DFT results

Crystal	Symmetry	Functional	Result
orthorhombic CsCdAuSe2	Cmme	r²SCAN+rVV10 shifted to the HSE06 gap	refractive index in the long-wavelength limit 2.36; electronic contribution to the dielectric constant 5.58; refractive index at 589 nm 2.51; optical birefringence (λ → ∞) 0.063; birefringence at 589 nm 0.052; νd 12
tetragonal K2TeBr4	I4/mmm	r²SCAN+rVV10 shifted to the HSE06 gap	refractive index in the long-wavelength limit 2.01; electronic contribution to the dielectric constant 4.05; refractive index at 589 nm 2.12; optical birefringence (λ → ∞) 0.481; birefringence at 589 nm 0.590; direct optical absorption onset E_onset at 1 μm⁻¹ 2.84 eV